Computed values

With r²SCAN, we obtain for CoNi2B (space group Cmcm) an orbital-resolved DOS at E_F for Co 3d (eV⁻¹ per Co atom) of 1.02, an orbital-resolved DOS at E_F for Ni 3d (eV⁻¹ per Ni atom) of 0.64 and an orbital-resolved DOS at E_F for B 2p (eV⁻¹ per B atom) of 0.19. Calculations on Ti6CN5 (space group C2/m) with r²SCAN yield an orbital-resolved DOS at E_F for Ti 3d (eV⁻¹ per Ti atom) of 0.58, an orbital-resolved DOS at E_F for C 2p (eV⁻¹ per C atom) of 0.068 and an orbital-resolved DOS at E_F for N 2p (eV⁻¹ per N atom) of 0.096. With r²SCAN, we obtain for Sr2LaZn2 (space group P4/mbm) an orbital-resolved DOS at E_F for Sr 4d (eV⁻¹ per Sr atom) of 0.69, an orbital-resolved DOS at E_F for La 5d (eV⁻¹ per La atom) of 1.29, an orbital-resolved DOS at E_F for La 4f (eV⁻¹ per La atom) of 0.16 and an orbital-resolved DOS at E_F for Zn 3d (eV⁻¹ per Zn atom) of 0.006. With r²SCAN, we obtain for Th2Zn17-type Dy2Zn17 an orbital-resolved DOS at E_F for Dy 5d (eV⁻¹ per Dy atom) of 0.64 and an orbital-resolved DOS at E_F for Zn 3d (eV⁻¹ per Zn atom) of 0.005. Calculations on Ba6PdAs2N (space group P21/c) with r²SCAN+rVV10 yield an orbital-resolved DOS at E_F for Ba 5d (eV⁻¹ per Ba atom) of 0.091, an orbital-resolved DOS at E_F for Pd 4d (eV⁻¹ per Pd atom) of 0.010, an orbital-resolved DOS at E_F for As 4s (eV⁻¹ per As atom) of 0.004, an orbital-resolved DOS at E_F for As 4p (eV⁻¹ per As atom) of 0.021 and an orbital-resolved DOS at E_F for N 2p (eV⁻¹ per N atom) of 0.027. With r²SCAN, we obtain for Ca3Zn4In2 (space group C2/m) an orbital-resolved DOS at E_F for Ca 3d (eV⁻¹ per Ca atom) of 0.43, an orbital-resolved DOS at E_F for Zn 3d (eV⁻¹ per Zn atom) of 0.007, an orbital-resolved DOS at E_F for In 5s (eV⁻¹ per In atom) of 0.019 and an orbital-resolved DOS at E_F for In 5p (eV⁻¹ per In atom) of 0.57. With r²SCAN, we obtain for Ca5AuZn4 (space group P4/mmm) an orbital-resolved DOS at E_F for Ca 3d (eV⁻¹ per Ca atom) of 0.63, an orbital-resolved DOS at E_F for Au 5d (eV⁻¹ per Au atom) of 0.044 and an orbital-resolved DOS at E_F for Zn 3d (eV⁻¹ per Zn atom) of 0.005. With r²SCAN, we obtain for Y2Fe3Ru (space group P63/mmc) an orbital-resolved DOS at E_F for Y 4d (eV⁻¹ per Y atom) of 0.47, an orbital-resolved DOS at E_F for Fe 3d (eV⁻¹ per Fe atom) of 0.64 and an orbital-resolved DOS at E_F for Ru 4d (eV⁻¹ per Ru atom) of 0.47. With r²SCAN+rVV10, we obtain for Sr3ScHf2As6 (space group C2/m) an orbital-resolved DOS at E_F for Sr 4d (eV⁻¹ per Sr atom) of 0.11, an orbital-resolved DOS at E_F for Sc 3d (eV⁻¹ per Sc atom) of 0.11, an orbital-resolved DOS at E_F for Hf 5d (eV⁻¹ per Hf atom) of 0.11, an orbital-resolved DOS at E_F for As 4s (eV⁻¹ per As atom) of 0.003 and an orbital-resolved DOS at E_F for As 4p (eV⁻¹ per As atom) of 0.32. With r²SCAN, we obtain for Sc3Pt4Ga4 (space group Immm) an orbital-resolved DOS at E_F for Sc 3d (eV⁻¹ per Sc atom) of 0.93, an orbital-resolved DOS at E_F for Pt 5d (eV⁻¹ per Pt atom) of 0.19, an orbital-resolved DOS at E_F for Ga 4s (eV⁻¹ per Ga atom) of 0.046 and an orbital-resolved DOS at E_F for Ga 4p (eV⁻¹ per Ga atom) of 0.43. Calculations on Sc4Rh2Pd (space group R-3m) with r²SCAN yield an orbital-resolved DOS at E_F for Sc 3d (eV⁻¹ per Sc atom) of 0.53, an orbital-resolved DOS at E_F for Rh 4d (eV⁻¹ per Rh atom) of 0.12 and an orbital-resolved DOS at E_F for Pd 4d (eV⁻¹ per Pd atom) of 0.056. Calculations on Sr3Pt4Ga2 (space group C2/m) with r²SCAN yield an orbital-resolved DOS at E_F for Sr 4d (eV⁻¹ per Sr atom) of 0.23, an orbital-resolved DOS at E_F for Pt 5d (eV⁻¹ per Pt atom) of 0.20, an orbital-resolved DOS at E_F for Ga 4s (eV⁻¹ per Ga atom) of 0.068 and an orbital-resolved DOS at E_F for Ga 4p (eV⁻¹ per Ga atom) of 0.43. With r²SCAN, we obtain for Fe2Ru3Ir7 (space group Fmmm) an orbital-resolved DOS at E_F for Fe 3d (eV⁻¹ per Fe atom) of 0.62, an orbital-resolved DOS at E_F for Ru 4d (eV⁻¹ per Ru atom) of 0.92 and an orbital-resolved DOS at E_F for Ir 5d (eV⁻¹ per Ir atom) of 0.75. Calculations on YCu3Zn2 (space group P6/mmm) with r²SCAN yield an orbital-resolved DOS at E_F for Y 4d (eV⁻¹ per Y atom) of 1.27, an orbital-resolved DOS at E_F for Cu 3d (eV⁻¹ per Cu atom) of 0.12 and an orbital-resolved DOS at E_F for Zn 3d (eV⁻¹ per Zn atom) of 0.015. With r²SCAN, we obtain for ThMg3Rh4 (space group R-3m) an orbital-resolved DOS at E_F for Th 6d (eV⁻¹ per Th atom) of 0.30, an orbital-resolved DOS at E_F for Th 5f (eV⁻¹ per Th atom) of 0.068 and an orbital-resolved DOS at E_F for Rh 4d (eV⁻¹ per Rh atom) of 0.28. Calculations on ScCrPt6 (space group P4/mmm) with r²SCAN yield an orbital-resolved DOS at E_F for Sc 3d (eV⁻¹ per Sc atom) of 0.29, an orbital-resolved DOS at E_F for Cr 3d (eV⁻¹ per Cr atom) of 1.73 and an orbital-resolved DOS at E_F for Pt 5d (eV⁻¹ per Pt atom) of 0.96. Calculations on Sr6Bi2NSe (space group P21/c) with r²SCAN+rVV10 yield an orbital-resolved DOS at E_F for Sr 4d (eV⁻¹ per Sr atom) of 0.58, an orbital-resolved DOS at E_F for Bi 6s (eV⁻¹ per Bi atom) of 0.070, an orbital-resolved DOS at E_F for Bi 6p (eV⁻¹ per Bi atom) of 0.075, an orbital-resolved DOS at E_F for N 2p (eV⁻¹ per N atom) of 0.027 and an orbital-resolved DOS at E_F for Se 4p (eV⁻¹ per Se atom) of 0.025. With r²SCAN, we obtain for La2Pd3PtSi4 (space group P-4m2) an orbital-resolved DOS at E_F for La 5d (eV⁻¹ per La atom) of 0.76, an orbital-resolved DOS at E_F for La 4f (eV⁻¹ per La atom) of 0.085, an orbital-resolved DOS at E_F for Pd 4d (eV⁻¹ per Pd atom) of 0.23, an orbital-resolved DOS at E_F for Pt 5d (eV⁻¹ per Pt atom) of 0.50 and an orbital-resolved DOS at E_F for Si 3p (eV⁻¹ per Si atom) of 0.42. With r²SCAN+rVV10, we obtain for Sc4Bi3Te (space group Cmmm) an orbital-resolved DOS at E_F for Sc 3d (eV⁻¹ per Sc atom) of 0.53, an orbital-resolved DOS at E_F for Bi 6s (eV⁻¹ per Bi atom) of 0.002, an orbital-resolved DOS at E_F for Bi 6p (eV⁻¹ per Bi atom) of 0.064, an orbital-resolved DOS at E_F for Te 5s (eV⁻¹ per Te atom) of 0.003 and an orbital-resolved DOS at E_F for Te 5p (eV⁻¹ per Te atom) of 0.048. With r²SCAN+U, we obtain for Ba2CuOsO6 (space group I4/mmm) an orbital-resolved DOS at E_F for Ba 5d (eV⁻¹ per Ba atom) of 0.095, an orbital-resolved DOS at E_F for Cu 3d (eV⁻¹ per Cu atom) of 0.26, an orbital-resolved DOS at E_F for Os 5d (eV⁻¹ per Os atom) of 2.40 and an orbital-resolved DOS at E_F for O 2p (eV⁻¹ per O atom) of 0.46. With r²SCAN+rVV10, we obtain for AgGeTeS (space group Cm) an orbital-resolved DOS at E_F for Ag 4d (eV⁻¹ per Ag atom) of 0.046, an orbital-resolved DOS at E_F for Ge 4s (eV⁻¹ per Ge atom) of 0.10, an orbital-resolved DOS at E_F for Ge 4p (eV⁻¹ per Ge atom) of 0.13, an orbital-resolved DOS at E_F for Te 5s (eV⁻¹ per Te atom) of 0.021, an orbital-resolved DOS at E_F for Te 5p (eV⁻¹ per Te atom) of 0.24 and an orbital-resolved DOS at E_F for S 3p (eV⁻¹ per S atom) of 0.12. Calculations on CaCo5Zn7 (space group Imm2) with r²SCAN yield an orbital-resolved DOS at E_F for Ca 3d (eV⁻¹ per Ca atom) of 0.31, an orbital-resolved DOS at E_F for Co 3d (eV⁻¹ per Co atom) of 0.27 and an orbital-resolved DOS at E_F for Zn 3d (eV⁻¹ per Zn atom) of 0.006. With r²SCAN, we obtain for Sr2Au2In (space group P4/mbm) an orbital-resolved DOS at E_F for Sr 4d (eV⁻¹ per Sr atom) of 0.59, an orbital-resolved DOS at E_F for Au 5d (eV⁻¹ per Au atom) of 0.056, an orbital-resolved DOS at E_F for In 5s (eV⁻¹ per In atom) of 0.037 and an orbital-resolved DOS at E_F for In 5p (eV⁻¹ per In atom) of 1.02. With r²SCAN, we obtain for CaPtGe2 (space group Cmcm) an orbital-resolved DOS at E_F for Ca 3d (eV⁻¹ per Ca atom) of 0.22, an orbital-resolved DOS at E_F for Pt 5d (eV⁻¹ per Pt atom) of 0.20, an orbital-resolved DOS at E_F for Ge 4s (eV⁻¹ per Ge atom) of 0.035 and an orbital-resolved DOS at E_F for Ge 4p (eV⁻¹ per Ge atom) of 0.29.